Ca$_{2}$Mg$_{15}$In$_{2}$ [R$\bar{3}$m]
functional: r2SCAN
closest Mg–Mg contact distance: 2.97 Å
closest In–In contact distance: 3.05 Å
first-neighbor distance r(Ca–In): 3.49 Å

CaAg11Al [C2/m]
functional: r2SCAN
first-neighbor distance r(Ag–Al): 2.66 Å
closest Ag–Ag contact distance: 2.70 Å
first-neighbor distance r(Ca–Ag): 3.34 Å

YbFeNiGe2 [I-4m2]
functional: r2SCAN
first-neighbor distance r(Fe–Ge): 2.37 Å
first-neighbor distance r(Ni–Ge): 2.37 Å
first-neighbor distance r(Yb–Ge): 3.11 Å

ZnGa$_{4}$As$_{4}$S [R3m]
functional: r2SCAN
first-neighbor distance r(Ga–S): 2.32 Å
first-neighbor distance r(Zn–As): 2.41 Å
first-neighbor distance r(Ga–As): 2.43 Å

Mg$_{6}$AgZn$_{2}$ [P$\bar{3}$m1]
functional: r2SCAN
first-neighbor distance r(Mg–Ag): 2.74 Å
first-neighbor distance r(Mg–Zn): 2.79 Å

Pd$_{2}$ZnAl$_{2}$ [P$\bar{3}$m1]
functional: r2SCAN
first-neighbor distance r(Pd–Al): 2.51 Å
first-neighbor distance r(Pd–Zn): 2.58 Å

EuGd(PO4)2 [I-4m2]
functional: r2SCAN
first-neighbor distance r(P–O): 1.54 Å
first-neighbor distance r(Gd–O): 2.36 Å
first-neighbor distance r(Eu–O): 2.37 Å

CaNi$_{2}$O$_{4}$ [P2/c]
functional: r2SCAN+U
first-neighbor distance r(Ni–O): 1.86 Å
first-neighbor distance r(Ca–O): 2.29 Å

Rh$_{2}$TiAl [Fm$\bar{3}$m]
functional: r2SCAN
first-neighbor distance r(Rh–Al): 2.63 Å
first-neighbor distance r(Rh–Ti): 2.63 Å

Nb2VGa2 [P4/mbm]
functional: r2SCAN
closest Ga–Ga contact distance: 2.45 Å
first-neighbor distance r(Nb–Ga): 2.58 Å
first-neighbor distance r(V–Ga): 2.63 Å

NH$_{4}$NaNi$_{3}$(P$_{2}$O$_{7}$)$_{2}$·2H$_{2}$O [C2/c]
functional: r2SCAN+U
first-neighbor distance r(O–H): 0.98 Å
first-neighbor distance r(N–H): 1.02 Å
first-neighbor distance r(P–O): 1.51 Å
first-neighbor distance r(Ni–O): 2.04 Å
first-neighbor distance r(Na–O): 2.22 Å

Ba$_{3}$Ca$_{5}$ [P4mm]
functional: r2SCAN
closest Ca–Ca contact distance: 3.86 Å
closest Ba–Ba contact distance: 4.22 Å

Ca$_{3}$Pa$_{2}$PuAs$_{6}$ [C2/m]
functional: r2SCAN+rVV10
first-neighbor distance r(Pa–As): 2.86 Å
first-neighbor distance r(Pu–As): 2.95 Å
first-neighbor distance r(Ca–As): 2.96 Å

RbCuO [I4/mmm]
functional: r2SCAN
first-neighbor distance r(Cu–O): 1.82 Å
first-neighbor distance r(Rb–O): 2.85 Å

LaRhGe$_{2}$ [Cmcm]
functional: r2SCAN
first-neighbor distance r(Rh–Ge): 2.41 Å
first-neighbor distance r(La–Ge): 3.27 Å

Ag$_{6}$TaNbS$_{8}$ [P$\bar{4}$m2]
functional: r2SCAN+rVV10
first-neighbor distance r(Ta–S): 2.33 Å
first-neighbor distance r(Nb–S): 2.34 Å
first-neighbor distance r(Ag–S): 2.52 Å

Ba$_{2}$Ir$_{3}$CuSb$_{4}$ [P$\bar{4}$m2]
functional: r2SCAN
first-neighbor distance r(Ir–Sb): 2.66 Å
first-neighbor distance r(Cu–Sb): 2.70 Å
first-neighbor distance r(Ba–Ir): 3.49 Å

ZrSeS2 [P21/m]
functional: r2SCAN+rVV10
closest S–S contact distance: 2.08 Å
first-neighbor distance r(Zr–S): 2.61 Å
first-neighbor distance r(Zr–Se): 2.74 Å

C$_{4}$H$_{3}$BrO$_{4}$ [P$\bar{1}$]
functional: r2SCAN+rVV10
first-neighbor distance r(H–O): 1.00 Å
first-neighbor distance r(C–H): 1.08 Å
first-neighbor distance r(C–O): 1.23 Å
closest C–C contact distance: 1.34 Å
first-neighbor distance r(C–Br): 1.87 Å

ScZr$_{2}$Ni$_{4}$Ge$_{4}$ [Immm]
functional: r2SCAN
first-neighbor distance r(Ni–Ge): 2.39 Å
first-neighbor distance r(Sc–Ge): 2.76 Å
first-neighbor distance r(Zr–Ni): 2.83 Å

TiV(PO$_{4}$)$_{3}$ [R3c]
functional: r2SCAN
first-neighbor distance r(P–O): 1.51 Å
first-neighbor distance r(V–O): 1.81 Å
first-neighbor distance r(Ti–O): 1.91 Å

Ni15Zn4Sb [P4/mmm]
functional: r2SCAN
first-neighbor distance r(Ni–Zn): 2.48 Å
closest Ni–Ni contact distance: 2.49 Å
first-neighbor distance r(Ni–Sb): 2.54 Å

Mg$_{2}$Ni$_{3}$Ga$_{2}$ [R$\bar{3}$m]
functional: r2SCAN
first-neighbor distance r(Ni–Ga): 2.36 Å
first-neighbor distance r(Mg–Ni): 2.52 Å

NaRa$_{2}$ReO$_{6}$ [Fm$\bar{3}$m]
functional: r2SCAN
first-neighbor distance r(Re–O): 1.88 Å
first-neighbor distance r(Na–O): 2.33 Å
first-neighbor distance r(Ra–O): 2.99 Å